DFT (r2SCAN) run on Sr2Ir4Ga3Ge [P-4m2] finished: unit-cell volume = 190.5 Å³, number of atoms in the cell = 10, volume per atom = 19.05 Å³
DFT (r2SCAN) run on rhombohedral HfZrS4 [R-3m, No. 166] finished: unit-cell volume (hexagonal axes) = 348.6 Å³, number of formula units Z = 3
DFT (r2SCAN) run on Zr3Ga2 [P4/mbm] finished: unit-cell volume (10 atoms) = 199.9 Å³
PET-MAD-S 1.6 (machine-learned potential) run on wurtzite cadmium sulphide [P6_3mc, No. 186] finished: unit-cell volume (Z = 2) = 101.4 Å³, volume per atom = 25.35 Å³
DFT (r2SCAN) run on orthorhombic SrCaMgP2 [Cmc2_1, No. 36] finished: unit-cell volume (Z = 4) = 498.4 Å³
DFT (LDA) run on rhombohedral ZnGeN2 (zinc germanium nitride) [R-3m, No. 166] finished: unit-cell volume (hexagonal axes) = 110.8 Å³, number of atoms in the cell = 12
SOGGA run on monoclinic In2Pd4SnSbBi2 [Cm, No. 8] finished: unit-cell volume = 436.6 Å³, number of formula units Z = 2
PET-OMat-S (machine-learned potential) run on trigonal AuBiS2 [P3m1, No. 156] finished: unit-cell volume (4 atoms) = 114.6 Å³, volume per atom = 28.64 Å³
hybrid DFT (HSE06) run on orthorhombic MgVSiO4 [Imma, No. 74] finished: unit-cell volume (28 atoms) = 270.2 Å³, volume per atom = 9.650 Å³
revPBE run on trigonal Pb2MgS2Se [P3m1, No. 156] finished: unit-cell volume = 152.7 Å³, number of atoms in the cell = 6, volume per atom = 25.44 Å³
DFT-PBEsol run on rhombohedral Pb3Hg2S4Se [R3m, No. 160] finished: unit-cell volume (hexagonal axes) = 717.5 Å³, number of formula units Z = 3
DFT-PBE run on GaAlSb2 [P-4m2] finished: unit-cell volume = 120.6 Å³, number of atoms in the cell = 4